First-principles data

When Ba2Ag4Zn3Ga (P-4m2, #115) is calculated with r²SCAN, the states at the Fermi level is 0.48 per eV per atom.
We ran r²SCAN+U on CaNp(PO4)2 (C2) and found that its other spins edge below the valence band top is 0.39 eV and its other spins edge above the conduction band bottom is 0.92 eV.
We ran HSE06 on AgAlS2 (P42/m) (on the lattice of AgAlSe2) and found that its lowest optical phonon at the zone centre (negative if imaginary) is 47.69 cm⁻¹.
We ran r²SCAN+rVV10 on perovskite LaRhO3(110) covered by hexagonal Ti(10-10) (remark: this method failed a lab check: work of separation) and found that its work of separation is 6.31 J/m².
We ran r²SCAN on potassium aurate (Pmmm, #47) (at 600 K) and found that its median speed (heat carriers along the best direction) is 4.2 km/s and its median lifetime (heat carriers along the best direction) is 2.1 ps.
We ran r²SCAN on Ta2Si3As (P3112, #151) and found that its formation energy is -0.33 eV per atom.
We ran r²SCAN on Cs2TlLuF6 (Fm-3m, #225) and found that its distance to the next valence band is 0.93 eV.
We ran r²SCAN on neutral antisite Sn on the Rh sublattice in CaRh3Sn2 (P6mm, #183) (36-atom cell) and found that its density of states within about 0.4 eV of the Fermi level is 0.389 states/eV per atom.
We ran r²SCAN with HSE06 band edges on a Ti vacancy in Ti3Sn7O20 (Cmmm, #65) (site 2a at 0 0 0, in the growth that favours it most) and found that its formation energy with Fermi level at valence band top (charge -4) is 15.37 eV.
When YBi3Se6 (P21/m, #11) is calculated with r²SCAN+rVV10, the shear modulus is 15.5 GPa, the Young's modulus is 41.3 GPa, the Poisson ratio is 0.33, the density is 6.98 g/cm³, the hydrostatic bulk modulus is 39.4 GPa and the universal anisotropy index is 1.3.
When Sr2CoTiO6 (Fm-3m) is calculated with r²SCAN+U shifted to the HSE06 gap, the direct absorption at 589 nm is 0.050 per μm and the efficiency of an ideal solar cell 0.5 μm thick by direct absorption is 13.0 %.
When MnFeF4 (P21/c, #14) is calculated with r²SCAN+U shifted to the HSE06 gap, the refractive index at 589 nm (at 29° from c) is 1.54, the refractive index at 589 nm (along b) is 1.54 and the refractive index at 589 nm (at 50° from a) is 1.55.
We ran r²SCAN on CsGaUO2(PO4)2 (P-1) and found that its highest polar longitudinal frequency is 1180 cm-1.
When a neutral vanadium vacancy in LuV2O6 (P-1, #2) is calculated with r²SCAN+U, the change of the net moment by a vacancy is 1 μB.
We ran r²SCAN on Ba3Al2O6 (I4/mmm, #139) and found that its shear modulus is 53 GPa and its Young's modulus is 138 GPa.
We ran r²SCAN on TiIrFeGe (I-4m2, #119) and found that its lowest optical phonon at the zone centre (negative if imaginary) is 133.5 cm⁻¹.
When Sr6Zn5Ga (Cmmm, #65) is calculated with r²SCAN, the field gradient Vzz (Ga) is -0.84 ×10²¹ V/m², the field gradient's asymmetry (Ga) is 0.22, the quadrupole coupling size (Ga) is 3.47 MHz and the highest NQR line (Ga) is 1.75 MHz.
When RbK2PtO4 (I-4m2) is calculated with r²SCAN shifted to the HSE06 gap, the calculated onset above band gap is 0.04 eV, the onset of direct absorption at 10 per μm is 2.34 eV, the direct absorption at 589 nm is 1.3 per μm and the efficiency of an ideal solar cell 0.5 μm thick by direct absorption is 17.5 %.
We ran rVV10 on Bi3S4 (R-3m, #166) and found that its lattice constant a is 4.245 Å, its lattice constant c is 36.50 Å, its density is 6.603 g/cm³ and its mean distance to the nearest neighbour is 2.830 Å.
We ran r²SCAN+rVV10 on LiTlHg2Br6 (C2/c, #15) and found that its volume is 33.1 Å³ per atom.
We ran r²SCAN on SmZn2 (Imma, #74) and found that its plasma energy is 3.9 eV, its root mean square Fermi speed is 0.39 ×10⁶ m/s, its coupling weighted logarithmic mean phonon energy is 10 meV, its coupling weighted root mean square phonon energy is 12 meV, its lambda times mean square phonon energy is 110 meV² and its phonon energy below which half of lambda lies is 11 meV.
We ran HSE06 on Gd2FeC2 (C2/m, #12) and found that its calculated band gap is 0.00 eV.
When Ca2PtZn2 (C2/c) is calculated with r²SCAN, the mean Bader basin volume (Ca) is 14.8 Å³, the mean Bader basin volume (Pt) is 34.3 Å³ and the mean Bader basin volume (Zn) is 22.1 Å³.
When SrPtCuIn5 (Imm2) is calculated with r²SCAN, the width of hyperbolic range is 0.00 eV and the mean interband ε2 from 800 to 2500 nm is 44.